First-principles data

| Crystal | Space group | Functional | Result |
|---|---|---|---|
| KO8P2Sb | R-3, no. 148 | r2SCAN meta-GGA | 3p orbital population per P atom (occupied states) 1.1; occupied P 3p band centre relative to the VBM -5.07 eV; 2p orbital population per O atom (occupied states) 5.0; occupied O 2p band centre relative to the VBM -2.79 eV |
| HfPdAu intermetallic | Cmmm, no. 65 | r2SCAN meta-GGA | 5d orbital population per Hf atom (occupied states) 3.0; E_F-referenced center of mass of the occupied Hf 5d partial DOS -3.02 eV; 4d orbital population per Pd atom (occupied states) 9.2; E_F-referenced center of mass of the occupied Pd 4d partial DOS -3.29 eV; 5d orbital population per Au atom (occupied states) 9.5; E_F-referenced center of mass of the occupied Au 5d partial DOS -5.50 eV |
| Ca3Au9In2 intermetallic | Immm, no. 71 | r2SCAN meta-GGA | 5d orbital population per Au atom (occupied states) 9.8; E_F-referenced center of mass of the occupied Au 5d partial DOS -4.57 eV; 5s orbital population per In atom (occupied states) 1.5; E_F-referenced center of mass of the occupied In 5s partial DOS -5.77 eV; 5p orbital population per In atom (occupied states) 2.5; E_F-referenced center of mass of the occupied In 5p partial DOS -3.61 eV |
| strontium cadmium oxide (Sr3CdO4) | Cmmm, no. 65 | r2SCAN meta-GGA | 4d orbital population per Cd atom (occupied states) 10; occupied Cd 4d band centre relative to the VBM -6.58 eV; 2p orbital population per O atom (occupied states) 5.3; occupied O 2p band centre relative to the VBM -0.96 eV |
| VRuRhGa intermetallic | P4mm, no. 99 | r2SCAN meta-GGA | 4s orbital population per Ga atom (occupied states) 1.0; E_F-referenced center of mass of the occupied Ga 4s partial DOS -8.07 eV; 4p orbital population per Ga atom (occupied states) 2.2; E_F-referenced center of mass of the occupied Ga 4p partial DOS -4.49 eV |
| MgAu12Al6 intermetallic | R-3, no. 148 | r2SCAN meta-GGA | 5d orbital population per Au atom (occupied states) 9.7; E_F-referenced center of mass of the occupied Au 5d partial DOS -5.11 eV; 3p orbital population per Al atom (occupied states) 2.4; E_F-referenced center of mass of the occupied Al 3p partial DOS -4.34 eV |
| Fe3Rh4Zn | R-3m | r2SCAN meta-GGA | 3d orbital population per Fe atom (occupied states) 6.4; E_F-referenced center of mass of the occupied Fe 3d partial DOS -4.15 eV; 4d orbital population per Rh atom (occupied states) 8.5; E_F-referenced center of mass of the occupied Rh 4d partial DOS -3.12 eV; 3d orbital population per Zn atom (occupied states) 10; E_F-referenced center of mass of the occupied Zn 3d partial DOS -7.34 eV |
| CuNaSe2TeZr | Cmcm, no. 63 | r2SCAN meta-GGA | 3d orbital population per Cu atom (occupied states) 9.7; E_F-referenced center of mass of the occupied Cu 3d partial DOS -3.17 eV; 4d orbital population per Zr atom (occupied states) 2.8; 5s orbital population per Te atom (occupied states) 1.8; E_F-referenced center of mass of the occupied Te 5s partial DOS -11.89 eV; 5p orbital population per Te atom (occupied states) 4.7 |
| AsMnO4 | P2_1/c, no. 14 | r2SCAN+U | 2p orbital population per O atom (occupied states) 5.0; occupied O 2p band centre relative to the VBM -3.27 eV |
| barium lanthanum manganese telluride (Ba2LaMnTe5) | Cmc2_1, no. 36 | r2SCAN+rVV10 | 5p orbital population per Ba atom (occupied states) 6.0; occupied Ba 5p band centre relative to the VBM -12.95 eV; 5d orbital population per La atom (occupied states) 1.9; 4f orbital population per La atom (occupied states) 0.2; occupied La 4f band centre relative to the VBM -1.02 eV; 3d orbital population per Mn atom (occupied states) 5.4 |
| cerium iron chloride (CeFeCl6) | C2/m, no. 12 | r2SCAN+U+rVV10 | 5d orbital population per Ce atom (occupied states) 1.9; 4f orbital population per Ce atom (occupied states) 1.0; occupied Ce 4f band centre relative to the VBM -1.54 eV; 3d orbital population per Fe atom (occupied states) 6.2; occupied Fe 3d band centre relative to the VBM -3.63 eV; 3p orbital population per Cl atom (occupied states) 5.4 |
| Hf3VIn2C2 | P3m1 | r2SCAN meta-GGA | 5p orbital population per In atom (occupied states) 2.2; E_F-referenced center of mass of the occupied In 5p partial DOS -2.75 eV; 2p orbital population per C atom (occupied states) 3.3; E_F-referenced center of mass of the occupied C 2p partial DOS -3.78 eV |
| Na3Cu(NO3)(P2O7)·3H2O | P21/m | r2SCAN+U | 3d orbital population per Cu atom (occupied states) 9.2; occupied Cu 3d band centre relative to the VBM -2.96 eV; 3p orbital population per P atom (occupied states) 1.1; occupied P 3p band centre relative to the VBM -5.22 eV; 2p orbital population per N atom (occupied states) 1.8; occupied N 2p band centre relative to the VBM -7.99 eV |
| magnesium niobium vanadium oxide (MgNb4VO12) | P1, no. 1 | r2SCAN+U | 4d orbital population per Nb atom (occupied states) 2.5; occupied Nb 4d band centre relative to the VBM -6.03 eV; 3d orbital population per V atom (occupied states) 3.4; occupied V 3d band centre relative to the VBM -1.29 eV; 2p orbital population per O atom (occupied states) 4.9; occupied O 2p band centre relative to the VBM -4.80 eV |
| strontium cerium zirconium oxide (Sr2CeZrO6) | P2_1/c, no. 14 | r2SCAN meta-GGA | 2p orbital population per O atom (occupied states) 5.0; occupied O 2p band centre relative to the VBM -1.33 eV |
| CuMgO8P2Sr | P-1, no. 2 | r2SCAN+U | 3d orbital population per Cu atom (occupied states) 9.2; occupied Cu 3d band centre relative to the VBM -3.09 eV; 3p orbital population per P atom (occupied states) 1.0; occupied P 3p band centre relative to the VBM -5.15 eV; 2p orbital population per O atom (occupied states) 5.1; occupied O 2p band centre relative to the VBM -2.90 eV |
| Sc5Ge2Bi2 | Cmce | r2SCAN meta-GGA | 3d orbital population per Sc atom (occupied states) 1.8; E_F-referenced center of mass of the occupied Sc 3d partial DOS -2.10 eV; 4s orbital population per Ge atom (occupied states) 1.4; E_F-referenced center of mass of the occupied Ge 4s partial DOS -8.93 eV; 4p orbital population per Ge atom (occupied states) 3.4; E_F-referenced center of mass of the occupied Ge 4p partial DOS -2.76 eV |
| LiLaGe2 | Pnma | r2SCAN meta-GGA | 4p orbital population per Ge atom (occupied states) 3.0; E_F-referenced center of mass of the occupied Ge 4p partial DOS -2.70 eV |
| Pt6ZnIn intermetallic | P4/mmm, no. 123 | r2SCAN meta-GGA | 5d orbital population per Pt atom (occupied states) 9.0; E_F-referenced center of mass of the occupied Pt 5d partial DOS -3.23 eV; 3d orbital population per Zn atom (occupied states) 10; E_F-referenced center of mass of the occupied Zn 3d partial DOS -7.04 eV; 5s orbital population per In atom (occupied states) 1.2; E_F-referenced center of mass of the occupied In 5s partial DOS -6.49 eV |
| MgRuZn4 intermetallic | Immm, no. 71 | r2SCAN meta-GGA | 4d orbital population per Ru atom (occupied states) 8.1; E_F-referenced center of mass of the occupied Ru 4d partial DOS -1.85 eV; 3d orbital population per Zn atom (occupied states) 10; E_F-referenced center of mass of the occupied Zn 3d partial DOS -7.63 eV |
| Rh2PdAl8 | P-1 | r2SCAN meta-GGA | 4d orbital population per Rh atom (occupied states) 8.5; E_F-referenced center of mass of the occupied Rh 4d partial DOS -3.12 eV; 4d orbital population per Pd atom (occupied states) 9.3; E_F-referenced center of mass of the occupied Pd 4d partial DOS -4.04 eV; 3p orbital population per Al atom (occupied states) 2.1; E_F-referenced center of mass of the occupied Al 3p partial DOS -3.99 eV |
| AsLa5Se4 | I4/mmm, no. 139 | r2SCAN+rVV10 | 5d orbital population per La atom (occupied states) 2.1; 4f orbital population per La atom (occupied states) 0.2; E_F-referenced center of mass of the occupied La 4f partial DOS -2.27 eV; 4s orbital population per As atom (occupied states) 1.5; E_F-referenced center of mass of the occupied As 4s partial DOS -10.58 eV; 4p orbital population per As atom (occupied states) 3.7 |
| rubidium ytterbium telluride (Rb2YbTe2) | Ibam, no. 72 | r2SCAN+rVV10 | 4p orbital population per Rb atom (occupied states) 6.0; occupied Rb 4p band centre relative to the VBM -13.14 eV; 5d orbital population per Yb atom (occupied states) 1.6; 4f orbital population per Yb atom (occupied states) 13.9; occupied Yb 4f band centre relative to the VBM -0.05 eV; 5s orbital population per Te atom (occupied states) 1.7 |
| La3Al4Sn2 intermetallic | C2/m, no. 12 | r2SCAN meta-GGA | 5d orbital population per La atom (occupied states) 2.2; E_F-referenced center of mass of the occupied La 5d partial DOS -1.74 eV; 4f orbital population per La atom (occupied states) 0.1; E_F-referenced center of mass of the occupied La 4f partial DOS -1.61 eV; 3p orbital population per Al atom (occupied states) 2.2; E_F-referenced center of mass of the occupied Al 3p partial DOS -2.50 eV |